## BaO2Sr in No. 141
a calculation of effective masses (r2SCAN on HSE06's structure, without spin-orbit coupling) results
energy separation between the VBM and the opposite-spin valence band edge: 0.00 eV

## O3Rb2Sn2 in No. 166
a calculation of effective masses (r2SCAN on HSE06's structure, without spin-orbit coupling) results
energy separation between the VBM and the opposite-spin valence band edge: 0.00 eV